Calculated properties

Crystal; Space group; Case; Method; Remark; Result
CaZrNi2; P4/mmm, No. 123; -; DFT (r2SCAN); -; "absorption of a small sphere in water (400 to 700 nm) 22 μm²/μm³; absorption of a small sphere in water (700 to 1350 nm) 5.8 μm²/μm³"
InGa3PAs3; Pmm2, No. 25; -; DFT (r2SCAN); -; formation energy -0.4 eV per atom
ZrTaNb2Ge2; P4mm, No. 99; -; PBEsol+DMFT; -; "largest lasting moment of a d shell in the paramagnet 0.035 μB; largest instantaneous moment of a d shell 1.706 μB; mass enhancement of the quasiparticles 1.039"
LiSbOS; Pca21; -; r2SCAN+rVV10; -; "hole density of states mass 1.7 m_e; effective density of valence states at 300 K 5.4e+19 per cm³; distance to the next valence band 0.00 eV"
Mn3Pt; I4/mmm, No. 139; -; DFT (r2SCAN); -; "colour CIELAB (L*) 75; colour CIELAB (a*) -1; colour CIELAB (b*) 0.00; colour CIELAB (C*) 1"
In2Sn2Se5; C2/m, No. 12; -; r2SCAN+rVV10; -; "electron density of states mass 0.74 m_e; effective density of conduction states at 300 K 1.6e+19 per cm³; distance to the next conduction band 0.48 eV; hole mass 0.72 m_e; hole density of states mass 1.6 m_e; effective density of valence states at 300 K 5.2e+19 per cm³"
RbCaInBr6; P-31c, No. 163; -; r2SCAN+rVV10; -; "energy above hull 28 meV/atom; cohesive energy 3.27 eV/atom; density 3.65 g/cm³"
CaPd5In2; Immm, No. 71; -; DFT (r2SCAN); elastically unstable; density 8.77 g/cm³
Sr2P7Br; P213, No. 198; -; DFT (r2SCAN); -; distance to the next valence band 0.00 eV
V2Sn; I4/mmm, No. 139; under biaxial strain of +4.5% in the (001) plane; PET-MAD-S 1.6 (machine-learned potential); -; volume 16 Å³ per atom
ZnIn2TeSe3; P1, No. 1; -; r2SCAN and r2SCAN+rVV10; -; static dielectric constant 11
Ag3BiS3; R3c; electrons; r2SCAN + SOC; The undoped crystal's own electrons and holes change the coefficient by 10 μV/K or more up to 10¹⁹ per cm³ at 900 K, and the second set's often at heavier doping and lower temperature too. Those values hang on the gap, and on giving electrons and holes the same relaxation time. r2SCAN usually makes a gap too narrow. HSE06 gives these bands a gap of 1.28 eV; "highest power factor over relaxation time (300 K) 8.8 ×10¹⁰ W/(m K² s); highest power factor over relaxation time (600 K) 18 ×10¹⁰ W/(m K² s); highest power factor over relaxation time (900 K) 24 ×10¹⁰ W/(m K² s)"
Mg2BiS; R-3m, No. 166; -; DFT-PBEsol; -; volume 22 Å³ per atom
Tb3Mn2C6; P63/m; -; DFT (r2SCAN); -; "vibrational free energy (50 K) 75 meV/atom; vibrational free energy (100 K) 73 meV/atom; vibrational free energy (200 K) 62 meV/atom; vibrational free energy (298 K) 44 meV/atom; vibrational free energy (600 K) -45 meV/atom; vibrational free energy (1000 K) -218 meV/atom"
BaPd2Al5; Immm, No. 71; (010) surface plane, 18.3 Å thick layer; hybrid DFT (HSE06); doubtful: it includes the strain energy of another functional's geometry; surface energy 1.2 J/m²
Na8VAs4; Fd-3m; -; DFT (r2SCAN); -; "field gradient Vzz (V) 0.00 ×10²¹ V/m²; field gradient Vzz (As) -2.33 ×10²¹ V/m²; field gradient's asymmetry (As) 0.00; quadrupole coupling size (As) 17.6 MHz; highest NQR line (As) 8.78 MHz"